DFT results

Compound	Symmetry	Theory	Result
cadmium selenite	R3c	DFT (r2SCAN)	volume of the unit cell (hexagonal axes) 416.4 Å³; number of atoms in the cell 30
Pb3Mg3Sb2WO14	P321	CHGNet 0.3.0 (machine-learned potential)	volume of the unit cell (23 atoms) 360.7 Å³
CaTiN2O8	C2/m	hybrid DFT (HSE06)	volume of the unit cell (Z = 2) 259.0 Å³
Ga2TeSe	R3m	PET-OMAD-S+D3(BJ) (machine-learned potential)	volume of the unit cell (hexagonal axes) 607.2 Å³; number of atoms in the cell 24; volume per atom 25.30 Å³
CsRbAuTl2In4	P4/nmm	r2SCAN+rVV10	volume of the unit cell (Z = 2) 572.4 Å³
RaCrSi2O6	P4/mmm	r2SCAN+U	volume of the unit cell (20 atoms) 297.4 Å³
Y4AsP2Se	P2/m	hybrid DFT (HSE06)	volume of the unit cell (8 atoms) 186.8 Å³
WNbFe	Imma	DFT-PBEsol	volume of the unit cell 174.8 Å³; number of atoms in the cell 12; volume per atom 14.57 Å³
wurtzite beryllium telluride	-	GFN1-xTB (tight binding)	volume of the unit cell 85.67 Å³; number of formula units Z 2
InGaAl5P7	R3m	PET-OMat-S (machine-learned potential)	volume of the unit cell (hexagonal axes) 907.5 Å³; number of formula units Z 3
CuAu-ordered InGaP2	P-4m2	PBEsol+D3	volume of the unit cell (4 atoms) 89.89 Å³
alpha-iron tetraphosphide	-	revPBE	volume of the unit cell (30 atoms) 441.6 Å³; volume per atom 14.72 Å³
beta-strontium disilicide	I4_1/amd	PET-MAD-S 1.6 (machine-learned potential)	volume of the unit cell 276.1 Å³; number of atoms in the cell 12; volume per atom 23.01 Å³
VIr3	Pm-3m	DFT (r2SCAN)	volume of the unit cell (4 atoms) 55.28 Å³; volume per atom 13.82 Å³
AgPdSn	R-3m	PET-OMAD-S (machine-learned potential)	volume of the unit cell (hexagonal axes) 355.7 Å³; number of formula units Z 6; volume per atom 19.76 Å³
W4Mo3	Fmm2	PET-MAD-S 1.6 (machine-learned potential)	volume of the unit cell (28 atoms) 445.0 Å³
fcc lanthanum	-	DFT-PBEsol	volume of the unit cell 135.0 Å³; number of atoms in the cell 4; volume per atom 33.74 Å³
Na4Gd2O5	I4/mmm	DFT (r2SCAN)	volume of the unit cell (Z = 2) 413.6 Å³; volume per atom 18.80 Å³
W2Mo2Ge3Si5	P4mm	optB88-vdW	volume of the unit cell (12 atoms) 175.3 Å³
Mo2ReSi	P4_2/mmc	vdW-DF-cx	volume of the unit cell (8 atoms) 114.5 Å³
AlPb2TaO6	Amm2	r2SCAN+rVV10	volume of the unit cell 242.6 Å³; number of formula units Z 2; volume per atom 12.13 Å³
YNb4TcOs4	P4/mmm	DFT-PBEsol	volume of the unit cell (Z = 1) 165.5 Å³; volume per atom 16.55 Å³
Pb3CdSe4	R-3m	r2SCAN+rVV10	volume of the unit cell (hexagonal axes) 653.8 Å³; number of atoms in the cell 24
Hf2Ti2P5	C2/m	PET-MAD-S 1.6 (machine-learned potential)	volume of the unit cell (Z = 2) 322.9 Å³